First-principles data

ordered Si₀.₅Sn₀.₅ (P6₃mc, hexagonal); GFN1-xTB (tight binding); volume of the conventional unit cell: 219.9 Å³; number of atoms in the cell: 8; volume per atom: 27.49 Å³
Na3Ba2NbN4 (C2/c); r2SCANh; volume of the conventional unit cell (40 atoms): 704.4 Å³